{"compound": "In4Sn3O12", "space_group": "P-1", "method": "DFT-r2SCAN", "strongest infrared line [cm-1]": 428, "strongest infrared line's intensity [km/mol]": 1452, "total infrared intensity [km/mol]": 13223, "highest polar longitudinal frequency [cm-1]": 714}
{"compound": "BeCaB2O5", "space_group": "#14", "method": "DFT-r2SCAN", "strongest infrared line [cm-1]": 1007, "strongest infrared line's intensity [km/mol]": 1112, "total infrared intensity [km/mol]": 7561, "highest polar longitudinal frequency [cm-1]": 1476}
{"compound": "WSrF5", "space_group": "#15", "method": "r²SCAN+U and HSE06", "strongest infrared line [cm-1]": 476, "strongest infrared line's intensity [km/mol]": 608, "total infrared intensity [km/mol]": 1769, "highest polar longitudinal frequency [cm-1]": 590}
{"compound": "CoSeO4·5H2O", "space_group": "P-1", "method": "r²SCAN+U+rVV10 and HSE06", "strongest infrared line [cm-1]": 3416, "strongest infrared line's intensity [km/mol]": 3199, "total infrared intensity [km/mol]": 19251, "highest polar longitudinal frequency [cm-1]": 3668}
{"compound": "Au2PdF8", "space_group": "#14", "method": "r²SCAN and HSE06", "strongest infrared line [cm-1]": 554, "strongest infrared line's intensity [km/mol]": 450, "total infrared intensity [km/mol]": 2000, "highest polar longitudinal frequency [cm-1]": 638}
{"compound": "chalcopyrite MgSiN2", "space_group": "I-42d", "method": "DFT-r2SCAN", "strongest infrared line [cm-1]": 738, "strongest infrared line's intensity [km/mol]": 1204, "total infrared intensity [km/mol]": 4303, "highest polar longitudinal frequency [cm-1]": 1014}
{"compound": "W2ZrO8", "space_group": "#198", "method": "DFT-r2SCAN", "strongest infrared line [cm-1]": 733, "strongest infrared line's intensity [km/mol]": 5297, "total infrared intensity [km/mol]": 14795, "highest polar longitudinal frequency [cm-1]": 1036}
{"compound": "columbite-type V2MgO6", "method": "DFT-r2SCAN", "strongest infrared line [cm-1]": 604, "strongest infrared line's intensity [km/mol]": 1962, "total infrared intensity [km/mol]": 12032, "highest polar longitudinal frequency [cm-1]": 955}
{"compound": "Cs2KCo(CN)6", "space_group": "P21/c", "method": "DFT-r2SCAN", "strongest infrared line [cm-1]": 2173, "strongest infrared line's intensity [km/mol]": 360, "total infrared intensity [km/mol]": 1824, "highest polar longitudinal frequency [cm-1]": 2178}